When ThY4N4 (I4/m, no. 87) is calculated with r²SCAN, the formation energy is -1.63 eV per atom.

When EuFr2Br4 (I4/mmm, no. 139) is calculated with r2SCAN+rVV10, the electron effective mass is 0.35 electron masses.

We ran r2SCAN+SOC on conduction electrons in BiLuO3 (R3c, no. 161) and found that its Seebeck coefficient at 300 K (doping 1e+18 per cm³) is -558 μV/K, its Seebeck coefficient at 300 K (doping 1e+19 per cm³) is -361 μV/K, its Seebeck coefficient at 300 K (doping 1e+20 per cm³) is -177 μV/K and its Seebeck coefficient at 300 K (doping 1e+21 per cm³) is -56 μV/K.

We ran r²SCAN on Ga4Ir3Ni (I4/mmm, no. 139) and found that its interband ε2 (0.5 eV) is 37, its interband ε2 (0.75 eV) is 21, its interband ε2 (1 eV) is 24, its interband ε2 (1.25 eV) is 20, its interband ε2 (1.5 eV) is 19 and its interband ε2 (2 eV) is 17.

When TiWNiAl5 (P2) (+3% uniaxial strain along [010]) is calculated with PBEsol, the reflectance at 589 nm is 46.94 %, the refractive index at 589 nm is 3.451, the extinction coefficient at 589 nm is 2.491, the refractive index at 193 nm is 1.547 and the extinction coefficient at 193 nm is 2.876.

We ran r²SCAN on Al2ZnCu6 (C2/c, no. 15) and found that its nearest neighbours (Cu–Cu) is 2.48 Å, its nearest neighbours (Cu–Zn) is 2.49 Å and its nearest neighbours (Cu–Al) is 2.51 Å.

When an In0.25Ga0.75As0.4375P0.5625/InxAl1−xP (x = 0.25) heterostructure (substrate: GaAs(001)) is calculated with HSE06+SOC, the electron barrier from the first layer into the second is -0.133 eV, the hole barrier from the first layer into the second is 0.583 eV, the calculated first layer's gap is 1.60 eV and the calculated second layer's gap is 2.05 eV.

When Hf on Nb's site in CaNbO4 (P-1) is calculated with r2SCAN, against HSE06's band edges, the defect's acceptor level, above the valence-band top is 1.72 eV and the defect's deepest level, from the nearer band edge is 1.72 eV.